Simulation summary

At the r²SCAN+rVV10 level, K2Y2TiS6 (space group C2/m) shows an electron effective mass along the b axis of 1.5 m₀, a me* at 6° from a of 1.9 m₀ and a conduction-band effective mass at 6° from the normal to the (001) plane of 6.4 m₀.
At the r²SCAN+rVV10 level, Sr5P8 (space group C2/m) shows an electron effective mass along the b axis of 0.46 m₀, a me* (16° from [101]) of 0.55 m₀ and a me* (11° from [10−1]) of 1.3 m₀.
At the r²SCAN+rVV10 level, Rb3Bi3ZrS8 (space group R-3m) shows a me* in the ab plane of 0.30 m₀ and an electron effective mass along [001] of 3.9 m₀.
According to r²SCAN+rVV10, C32H22F10N2O6 (space group P-1) has a me* (27° from [110]) of 13 m₀ and a me* (6° from [10−1]) of 33 m₀.
According to r²SCAN+rVV10, RbSmGeS4 (space group P2_1/m) has an electron effective mass along the b axis of 0.46 m₀, a me* at 2° from a of 0.80 m₀ and a conduction-band effective mass at 2° from the normal to the (001) plane of 21 m₀.
According to r2SCAN meta-GGA, Li4CrSbPo2O12 (space group P1) has a me* (2° from [110]) of 3.7 m₀, a me* (14° from [1−10]) of 6.7 m₀ and a conduction-band effective mass at 14° from the normal to the (001) plane of 21 m₀.
At the r2SCAN meta-GGA level, ZnPO3F (space group P-1) shows a me* at 4° from a of 0.47 m₀, an effective mass of electrons (13° from the normal to the a–c plane) of 0.53 m₀ and an electron effective mass at 21° from the c axis of 0.65 m₀.
According to r2SCAN meta-GGA, Mg2Al3VS8 (space group R-3m) has a me* in the ab plane of 8.0 m₀ and an electron effective mass along [001] of 2.2 m₀.
According to r2SCAN meta-GGA, Sr2MgPuO6 (space group P2_1/c) has an electron effective mass along the b axis of 8.1 m₀ and an effective mass of conduction electrons along a direction inclined 8° to the reciprocal lattice vector a* of 28 m₀.
At the r2SCAN meta-GGA level, YMoN3 (space group C2/c) shows an electron effective mass at 31° from the c axis of 1.1 m₀, an electron effective mass along the b axis of 1.6 m₀ and an effective mass of conduction electrons along a direction inclined 31° to the reciprocal lattice vector a* of 3.6 m₀.
According to r²SCAN+rVV10, Rb2Sc2PaS6 (space group C2/m) has a me* at 9° from a of 1.2 m₀, an electron effective mass along the b axis of 1.6 m₀ and a conduction-band effective mass at 9° from the normal to the (001) plane of 1.9 m₀.
According to r²SCAN+U, Mg3Fe3(AsO4)4 (space group P21/c) has a conduction-band effective mass at 17° from the normal to the (001) plane of 0.44 m₀, an electron effective mass along the b axis of 0.45 m₀ and a me* at 17° from a of 0.47 m₀.